Simulation summary

Within r2SCAN+rVV10, ZnTlKBr4 in P21/m, #11 is found to have a volume of 32 Å³/atom.

ZrNiRhGa in I-4m2 was studied in r2SCAN meta-GGA, where its states at the Fermi level equals 0.22 per eV per atom.

A v_Na center in NaKS in Pnma, #62 was studied in r2SCAN with HSE06 band edges (remark: further charges may be stable), where its zero phonon line (electron capture at charge 0) equals 2.61 eV, its relaxation energy (electron capture at charge 0) equals 0.60 eV, its mean phonon energy (electron capture at charge 0) equals 24 meV, its lower bound on the Huang Rhys factor (electron capture at charge 0) equals 25.1, its classical barrier to nonradiative capture (electron capture at charge 0) equals 1.69 eV and its emission peak if radiative (electron capture at charge 0) equals 2.01 eV.

Al22Mo5 in Fdd2, #43 was studied in r2SCAN meta-GGA, where its bulk modulus equals 133 GPa.